First-principles data

1. CuCd$_2$GaSe$_4$ (Cm): MACE-MPA-0 (machine-learned potential) cell volume V (16 atoms) 422.8 Å³, volume per atom 26.43 Å³
2. CaSn$_2$ (P$\bar{3}$m1): r2SCAN cell volume V (3 atoms) 91.08 Å³
3. IrPt$_3$Sb$_8$ (R$\bar{3}$): r2SCAN cell volume V (hexagonal axes) 819.4 Å³, number of formula units Z 3, volume per atom 22.76 Å³
4. CsO$_2$Cl (C2/c): HSE06 cell volume V 467.5 Å³, number of formula units Z 4